1. MgTe2Zn in P-4m2: DFT (LDA) cell volume V (4 atoms) 120.4 Å³
2. Al3Bi4In in Cm: DFT-HSE06 unit cell volume 536.6 Å³, number of formula units Z 2
3. Ge2Si2TaTi in Amm2: DFT-r2SCAN cell volume (Z = 2) 182.2 Å³
4. ZrNiAs in P63/mmc: DFT-HSE06 unit-cell volume 94.72 Å³, number of atoms in the cell 6, volume per atom 15.79 Å³
5. Cd4MnTe5 in Imm2: MACE-MPA-0 (machine-learned potential) unit cell volume 720.5 Å³, number of formula units Z 2
6. AgCu2Ru3 in P4/mmm: PET-OMAD-S (machine-learned potential) cell volume (Z = 1) 80.27 Å³
7. Br5CsLa2 in I4/mcm: DFT-r2SCAN cell volume (32 atoms) 1107 Å³
8. Ca9In2O12 in P1: DFT-r2SCAN cell volume V (23 atoms) 321.1 Å³, volume per atom 13.96 Å³
9. Pd7Co in Fm-3m: r2SCAN+rVV10 cell volume (32 atoms) 462.2 Å³
10. H8N2S2Si4 in C2/c: r2SCAN+rVV10+SOC cell volume V 880.8 Å³, number of formula units Z 4
11. C4Ge3Si in Pm: DFT (LDA) cell volume V (8 atoms) 94.16 Å³, volume per atom 11.77 Å³
12. AuInSn in C2/m: DFT-r2SCAN unit cell volume (12 atoms) 287.1 Å³
13. BaCaSb in I4/mmm: DFT-r2SCAN unit cell volume (12 atoms) 454.1 Å³
14. Al3As4Ga2Sb in R3m: PET-OMat-S (machine-learned potential) unit cell volume (hexagonal axes) 748.5 Å³, number of atoms in the cell 30
15. CuGa in Cmcm: r2SCAN+rVV10 unit cell volume 109.0 Å³, number of formula units Z 4, volume per atom 13.63 Å³
16. Hf3N4V in Imm2: PET-OMat-S (machine-learned potential) unit cell volume 175.7 Å³, number of formula units Z 2
17. Ag8Cl6Se in R-3: DFT-r2SCAN conventional cell volume (hexagonal axes) 979.6 Å³, number of formula units Z 3
18. WPt2 in Immm: DFT-r2SCAN unit cell volume (Z = 2) 90.90 Å³, volume per atom 15.15 Å³
19. zinc telluride: AM05 unit-cell volume (8 atoms) 225.3 Å³
20. Mg3S2Se in P63mc: DFT-PBEsol unit cell volume 284.0 Å³, number of atoms in the cell 12
21. H4IN phase III: DFT (LDA) volume of the unit cell 147.0 Å³, number of formula units Z 2, volume per atom 12.25 Å³
22. CuLiPu2S5 in Cmc21: DFT-r2SCAN conventional cell volume 673.6 Å³, number of atoms in the cell 36
23. MgPt3 in Pm-3m: r2SCAN+rVV10 unit cell volume 60.22 Å³, number of atoms in the cell 4, volume per atom 15.05 Å³
24. ZrNi2As2 in I4/mmm: DFT-r2SCAN cell volume V (10 atoms) 150.0 Å³
25. Ge3Se4Sn3Te2 in C2/m: PET-OMAD-S (machine-learned potential) unit-cell volume 614.4 Å³, number of formula units Z 2
26. YNi4As2 in P42/mnm: DFT-r2SCAN cell volume V (Z = 2) 194.3 Å³
27. Cd3HgSTe3 in P3m1: r2SCAN+SOC unit cell volume 261.1 Å³, number of formula units Z 1, volume per atom 32.64 Å³
28. LiNi2O4 in Imma: r2SCAN+U volume of the conventional unit cell 258.4 Å³, number of atoms in the cell 28
29. PdCoGeSi in Pmn21: PET-OMat-S (machine-learned potential) cell volume V (Z = 2) 113.3 Å³
30. S4Se2Sn2Zr in P3m1: PET-OMat-S+D3(BJ) (machine-learned potential) conventional cell volume (9 atoms) 209.1 Å³
31. Hf6Sn2Ge in P-62m: TM unit cell volume 186.3 Å³, number of atoms in the cell 9, volume per atom 20.70 Å³
32. marcasite-type cobalt diselenide: DFT-PBEsol volume of the conventional unit cell (Z = 2) 98.58 Å³, volume per atom 16.43 Å³